First-principles data

trigonal CoCuRu (P3m1, trigonal) by r²SCAN -> volume of the unit cell 73.20 Å³, number of formula units Z 2
Hf2V3Si (P63/mmc) by PBEsol -> volume of the unit cell (12 atoms) 186.7 Å³
monoclinic Be2Cu2Rh (P2/m, monoclinic) by r²SCAN -> volume of the unit cell 104.3 Å³, number of atoms in the cell 10, volume per atom 10.43 Å³
hexagonal LiNa2O4Sb (P-6m2, hexagonal) by MACE-MPA-0 (machine-learned potential) -> volume of the unit cell (8 atoms) 107.3 Å³